formula	symmetry	method	change in cohesive energy on going from DFT to auxiliary-field QMC [eV per atom]
LiSiBO4	I-4	AFQMC on cohesion (against r²SCAN+rVV10)	-0.08
ZrSn2O6	P-31m	AFQMC on cohesion (against r²SCAN)	0.07